Calculated properties

Calculations on NiAu2Ga (No. 47) with r2SCAN+rVV10 yield an E_f of 0.02 eV atom⁻¹.
With r²SCAN, we obtain for B2O3 (P212121) an electron effective mass mn* (density of states) of 0.96 m0, a CB effective density of states at 300 K of 2.4e+19 per cm³, an energy distance from the lowest conduction band to the next of 0.03 eV, a hole effective mass mp* of 5.4 m0, a hole density-of-states effective mass of 12 m0 and a 300 K effective density of valence-band states NV of 9.8e+20 per cm³.
With PBE, we obtain for LaCuOTe (lanthanum copper oxytelluride) (No. 129) a cell volume per atom of 20.7 A^3/atom.
With r2SCAN+rVV10, we obtain for AuVO4 (Cc) an elastic stiffness constant C11 of 200 GPa, an elastic stiffness constant C12 of 14.2 GPa, an elastic stiffness constant C13 of 24.3 GPa, an elastic stiffness constant C22 of 28.3 GPa, an elastic stiffness constant C23 of 18.9 GPa and an elastic stiffness constant C33 of 24.8 GPa.